At the r2SCAN level, ZrGa2/diamond(111) shows an interface energy of 3.03 J/m².